Calculated properties

Calculations on F₅KMnRb (Pmmm) with PBEsol yield a transverse speed of sound in a polycrystal of 1.558 km/s and an elastic Debye temperature of 199.5 K.
With PBEsol, we obtain for a neutral H interstitial in Ba₂MgO₆Se (Fm3̄m) (periodic cell with 40 atoms) a theoretical widest gap near the Fermi level of 1.644 eV and a theoretical gap between filled and empty levels of 0.000 eV.
With r2SCAN, we obtain for C₈N₈Ni₂W (I4/mcm) a highest phonon frequency of 2261 cm-1, a mean phonon frequency of 609 cm-1, a Debye temperature of the mean phonon frequency of 1168 K, a widest phonon gap of 1605 cm-1, a zero point energy of 113.2 meV/atom and an isochoric specific heat at 298 K of 0.623 J/(g K).
With r²SCAN, against HSE06's band edges, we obtain for Ag replacing Zn in Cd₂S₃Zn (Imm2) a defect's acceptor level, above the valence-band top of 1.02 eV and a defect's deepest level, from the nearer band edge of 1.02 eV.
Calculations on AgSnY₂ (P2₁/m) with r2SCAN yield a states at the Fermi level of 0.42 per eV per atom.
With r2SCAN, we obtain for AgInMn₂S₄ (I4̄2m) a field gradient Vzz (In) of -3.16 ×10²¹ V/m², a field gradient's asymmetry (In) of 0.00, a quadrupole coupling size (In) of 59.0 MHz, a highest NQR line (In) of 9.84 MHz, a field gradient Vzz (S) of 6.09 ×10²¹ V/m² and a field gradient's asymmetry (S) of 0.11.
Calculations on Hg2MnTi2S6 (C2/m) with r²SCAN+rVV10 yield a magnetisation of 0.13 T and a spin polarisation at Fermi level of -40 %.
With r2SCAN, we obtain for GeHfNi₂ (Cmcm) an elastic constant (C44) of 80.0 GPa, an elastic constant (C55) of 103 GPa and an elastic constant (C66) of 78.6 GPa.
Calculations on RaAu2I6 (I4/mmm) with PBEsol yield a density of 6.979 g/cm³, a mean distance to the nearest neighbour of 2.843 Å, a lattice constant a of 6.093 Å, a lattice constant c of 17.71 Å and a mean distance from the I site to its first shell of neighbours of 2.855 Å.
Calculations on RbYSTe (R3m) with PBEsol yield a lowest optical phonon at the zone centre (negative if imaginary) of 69.51 cm⁻¹, a mean electronic relative permittivity of 6.260, a long-wavelength refractive index (mean over directions) of 2.502 and a birefringence (extraordinary less ordinary index) of -0.440.
Calculations on Cu replacing Mg in Cs₄H₁₀Mg₃ (Cmce) (4a site (0, 0, 0), in equilibrium with the host's decomposition products) with r²SCAN with HSE06 band edges (remark: further charges may be stable) yield a formation energy with Fermi level in mid gap of 1.76 eV.
Calculations on Sc6RuP2 (P-62m) with LDA (VWN) yield a density of states within about 0.2 eV of the Fermi level of 1.177 states/eV per atom.